First-principles data

| formula | symmetry | case | functional | remark | result |
|---|---|---|---|---|---|
| zinc(II) selenide (ZnSe) | R3m | electron carriers | r²SCAN + spin-orbit coupling | - | Seebeck coefficient α for a doping density of 1e+18/cm³ at 300 K -235 μV K⁻¹; Seebeck coefficient α for a doping density of 1e+19/cm³ at 300 K -82 μV K⁻¹; Seebeck coefficient α for a doping density of 1e+20/cm³ at 300 K -22 μV K⁻¹ |
| Sr4SnSe5 | I4 | holes | HSE06 + spin-orbit coupling | - | Seebeck coefficient α for a doping density of 1e+18/cm³ at 300 K 611 μV K⁻¹; Seebeck coefficient α for a doping density of 1e+19/cm³ at 300 K 413 μV K⁻¹; Seebeck coefficient α for a doping density of 1e+20/cm³ at 300 K 214 μV K⁻¹; Seebeck coefficient α for a doping density of 1e+21/cm³ at 300 K 23 μV K⁻¹ |
| Si2TeSe3 | Cm | electron carriers | HSE06 + spin-orbit coupling | - | Seebeck coefficient α for a doping density of 1e+18/cm³ at 300 K -435 μV K⁻¹; Seebeck coefficient α for a doping density of 1e+19/cm³ at 300 K -242 μV K⁻¹; Seebeck coefficient α for a doping density of 1e+20/cm³ at 300 K -87 μV K⁻¹; Seebeck coefficient α for a doping density of 1e+21/cm³ at 300 K -33 μV K⁻¹ |
| NASICON-type BaTi4(PO4)6 | - | positive charge carriers (holes) | HSE06 + spin-orbit coupling | The holes are so heavy that they may hop rather than move in bands, which the calculation assumes | Seebeck coefficient α for a doping density of 1e+18/cm³ at 300 K 773 μV K⁻¹; Seebeck coefficient α for a doping density of 1e+19/cm³ at 300 K 575 μV K⁻¹; Seebeck coefficient α for a doping density of 1e+20/cm³ at 300 K 376 μV K⁻¹; Seebeck coefficient α for a doping density of 1e+21/cm³ at 300 K 176 μV K⁻¹ |
| NaHg2O2I | P6222 | electron carriers | r²SCAN + spin-orbit coupling | - | Seebeck coefficient α for a doping density of 1e+18/cm³ at 300 K -402 μV K⁻¹; Seebeck coefficient α for a doping density of 1e+19/cm³ at 300 K -211 μV K⁻¹; Seebeck coefficient α for a doping density of 1e+20/cm³ at 300 K -70 μV K⁻¹ |
| CuInZrSe2S | Cmcm | electrons | r²SCAN + spin-orbit coupling | The undoped crystal's own electrons and holes change the coefficient by 10 μV/K or more up to 10¹⁹ per cm³ at 600 K and up to 10¹⁹ at 900 K, and the second set's often at heavier doping and lower temperature too. Those values hang on the gap, and on giving electrons and holes the same relaxation time. r2SCAN usually makes a gap too narrow. HSE06 gives these bands a gap of 0.79 eV | Seebeck coefficient α for a doping density of 1e+18/cm³ at 300 K -514 μV K⁻¹; Seebeck coefficient α for a doping density of 1e+19/cm³ at 300 K -328 μV K⁻¹; Seebeck coefficient α for a doping density of 1e+20/cm³ at 300 K -185 μV K⁻¹; Seebeck coefficient α for a doping density of 1e+21/cm³ at 300 K -42 μV K⁻¹ |
| Al(OH)2Br·2H2O | C2/c | electron carriers | r²SCAN + spin-orbit coupling | - | Seebeck coefficient α for a doping density of 1e+18/cm³ at 300 K -388 μV K⁻¹; Seebeck coefficient α for a doping density of 1e+19/cm³ at 300 K -199 μV K⁻¹; Seebeck coefficient α for a doping density of 1e+20/cm³ at 300 K -61 μV K⁻¹ |
| barium hydroxide iodide (Ba(OH)I) | Pnma | positive charge carriers (holes) | HSE06 + spin-orbit coupling | - | Seebeck coefficient α for a doping density of 1e+18/cm³ at 300 K 545 μV K⁻¹; Seebeck coefficient α for a doping density of 1e+19/cm³ at 300 K 351 μV K⁻¹; Seebeck coefficient α for a doping density of 1e+20/cm³ at 300 K 185 μV K⁻¹; Seebeck coefficient α for a doping density of 1e+21/cm³ at 300 K 100 μV K⁻¹ |